Simulation summary

formula; space group; theory; result
YRhSn; P6̄2m, #189; r2SCAN; "density 8.21 g/cm³; energy above competing phases -52 meV/atom; cohesive energy 5.23 eV/atom; states at Fermi level 0.59 per eV per atom"
BaAcAgO₃; Imm2, #44; r2SCAN; "density 7.94 g/cm³; cohesive energy 5.23 eV/atom"
Si₄GeC₃; P4̄3m, #215; r2SCAN; "density 3.627 g/cm³; mean distance to the nearest neighbour 1.994 Å; lattice constant a 4.660 Å; mean distance from C to its 4 nearest neighbours 1.966 Å; mean distance from Ge to its 4 nearest neighbours 2.195 Å"
RbNi₂P₂; Cmcm, #63; r2SCAN+rVV10; "density 4.50 g/cm³; energy above competing phases -50 meV/atom; cohesive energy 4.14 eV/atom; states at Fermi level 0.27 per eV per atom"
NaIrGe4; I4/mcm; r2SCAN; "density 6.89 g/cm³; energy above competing phases 77 meV/atom; cohesive energy 4.08 eV/atom; states at Fermi level 0.17 per eV per atom"
PrPtIn; Pnma, #62; PBE; "density 10.47 g/cm³; energy above competing phases 20 meV/atom; states at Fermi level 0.53 per eV per atom"
LiNbB₄; Pmmm, #47; PBE; "density 4.46 g/cm³; energy above competing phases 23 meV/atom; cohesive energy 6.05 eV/atom; states at Fermi level 0.25 per eV per atom"
scheelite-type ZrGeO₄; -; PBE; "density 5.86 g/cm³; energy above competing phases -8 meV/atom; cohesive energy 6.25 eV/atom"
BiSiBr5; P21/m; r2SCAN+D4; "density 4.08 g/cm³; energy above competing phases 63 meV/atom"
Li14Ba2Pt3; R-3m; r2SCAN; "density 4.21 g/cm³; cohesive energy 2.55 eV/atom; states at Fermi level 0.40 per eV per atom"
BaCo₂Al₉; P6/mmm, #191; r2SCAN; "density 3.89 g/cm³; energy above competing phases -61 meV/atom; cohesive energy 4.07 eV/atom; states at Fermi level 0.13 per eV per atom"
NaPdTiCl₇; C2/m, #12; r2SCAN+U; "density 2.37 g/cm³; energy above competing phases 48 meV/atom"